Computed values

Compound & Symmetry & Functional & Result \\
\hline
MgLiSCl & Pmc21, no. 26 & r²SCAN & hydrostatic piezoelectric coefficient 1.3 pC/N; least principal strain coefficient in a field along the polar axis -7.1 pC/N; largest piezoelectric shear coefficient 19.6 pC/N; largest coupling of a shear thickness vibration 10.7 % \\
Na3AsS4 & Pmn21, no. 31 & r²SCAN & hydrostatic piezoelectric coefficient 1.6 pC/N; least principal strain coefficient in a field along the polar axis -27.0 pC/N; largest piezoelectric shear coefficient 58.9 pC/N; largest coupling of a shear thickness vibration 24.9 % \\
ZnCu2Cl4 & I-42m, no. 121 & r²SCAN+rVV10 & hydrostatic piezoelectric coefficient 0.0 pC/N; largest piezoelectric shear coefficient 29.0 pC/N; largest coupling of a shear thickness vibration 12.0 % \\
SnNaCl3 & Pna21, no. 33 & r²SCAN+rVV10 & hydrostatic piezoelectric coefficient 31.1 pC/N; least principal strain coefficient in a field along the polar axis -9.9 pC/N; largest piezoelectric shear coefficient 43.5 pC/N; largest coupling of a shear thickness vibration 10.9 % \\
Nb2NaKO6 & R3, no. 146 & r²SCAN+rVV10 & hydrostatic piezoelectric coefficient 17.6 pC/N; least principal strain coefficient in a field along the polar axis 2.4 pC/N; largest piezoelectric shear coefficient 326.7 pC/N; largest coupling of a shear thickness vibration 79.7 % \\
ordered Zr0.5Ti0.5O2 & Cmm2, no. 35 & r²SCAN & hydrostatic piezoelectric coefficient 11.9 pC/N; least principal strain coefficient in a field along the polar axis -5.7 pC/N; largest piezoelectric shear coefficient 23.8 pC/N; largest coupling of a shear thickness vibration 8.2 % \\
Ba3WO5Cl2 & Imm2 & r²SCAN+rVV10 & hydrostatic piezoelectric coefficient 23.8 pC/N; least principal strain coefficient in a field along the polar axis -15.8 pC/N; largest piezoelectric shear coefficient 34.2 pC/N; largest coupling of a shear thickness vibration 10.3 % \\
Li2BaGeSe4 & I-42m & r²SCAN & hydrostatic piezoelectric coefficient 0.0 pC/N; largest piezoelectric shear coefficient 10.1 pC/N; largest coupling of a shear thickness vibration 1.0 % \\